Calculated properties

Q: What does DFT-r2SCAN give for CoPd2Se2 (Ibam, No. 72)?
A: The net magnetic moment μ is 0.00 Bohr magnetons per atom.

Task: estimate the DFT-r2SCAN result for Ag3P11 (Cm, No. 8).
Answer: net magnetic moment μ 0.00 Bohr magnetons per atom

Q: What does DFT-r2SCAN give for BiCuF5 (C2/c, No. 15)?
A: The net magnetic moment μ is 0.00 Bohr magnetons per atom.

Task: estimate the SOGGA result for HoSCl (Pmmn, No. 59).
Answer: net magnetic moment μ 1.33 Bohr magnetons per atom

Task: estimate the DFT-r2SCAN result for ZnGa2SiAs4 (I-42m, No. 121).
Answer: net magnetic moment μ 0.00 Bohr magnetons per atom

Task: estimate the r²SCAN+rVV10 result for SnMoO2S2 (P3m1, No. 156).
Answer: net magnetic moment μ 0.00 Bohr magnetons per atom

Q: What does r²SCAN+rVV10 give for RbMnBi (P4/nmm, No. 129)?
A: The net magnetic moment μ is 0.00 Bohr magnetons per atom.

Task: estimate the DFT-r2SCAN result for ScTiNbB6 (R3m, No. 160).
Answer: net magnetic moment μ 0.00 Bohr magnetons per atom

Task: estimate the DFT-r2SCAN result for BaTmCuS3 (P21/m, No. 11) (remark: 4f moments left out).
Answer: net magnetic moment μ 0.00 Bohr magnetons per atom

Task: estimate the DFT-r2SCAN result for Zr6CN2 (P-31m, No. 162) (remark: the magnetic order is undecided).
Answer: net magnetic moment μ 0.23 Bohr magnetons per atom

Q: What does DFT-r2SCAN give for Li4AlO2 (R-3m, No. 166)?
A: The net magnetic moment μ is 0.00 Bohr magnetons per atom.

Q: What does r²SCAN+U give for MnFe2F6 (P42/mnm, No. 136)?
A: The net magnetic moment μ is 0.00 Bohr magnetons per atom.

Q: What does r²SCAN+rVV10 give for Ge3Se4 (P212121, No. 19)?
A: The net magnetic moment μ is 0.00 Bohr magnetons per atom.

Q: What does DFT-r2SCAN give for Cu2VO5 (Pnnm, No. 58)?
A: The net magnetic moment μ is 0.00 Bohr magnetons per atom.

Q: What does r²SCAN+rVV10 give for K3Pb2NpTe6 (C2/m, No. 12)?
A: The net magnetic moment μ is 0.00 Bohr magnetons per atom.

Q: What does DFT-r2SCAN give for Sc5TiN6 (C2/m, No. 12)?
A: The net magnetic moment μ is 0.00 Bohr magnetons per atom.

Q: What does DFT-r2SCAN give for ZrAuAl (Pnma, No. 62)?
A: The net magnetic moment μ is 0.18 Bohr magnetons per atom.

Task: estimate the DFT-r2SCAN result for Gd5As2O10Cl (C2/m).
Answer: net magnetic moment μ 0.00 Bohr magnetons per atom

Task: estimate the HSE06+D3(BJ) result for C8H5NiS5 (P21, No. 4).
Answer: net magnetic moment μ 0.05 Bohr magnetons per atom

Task: estimate the r²SCAN+rVV10 result for TaSe (P-3m1, No. 164) (remark: the magnetic order is undecided).
Answer: net magnetic moment μ 0.04 Bohr magnetons per atom

Q: What does DFT-r2SCAN give for Ca6ZnAl2 (Immm)?
A: The net magnetic moment μ is 0.01 Bohr magnetons per atom.

Q: What does PBEsol+SOC give for SmMn2Ga2 (I4/mmm, No. 139) (remark: not the ground state)?
A: The net magnetic moment μ is 2.11 Bohr magnetons per atom.

Task: estimate the DFT-r2SCAN result for Pd2RhO6 (P42/mnm, No. 136).
Answer: net magnetic moment μ 0.18 Bohr magnetons per atom

Task: estimate the DFT-r2SCAN result for Ni2PtSi (P4/mbm, No. 127).
Answer: net magnetic moment μ 0.00 Bohr magnetons per atom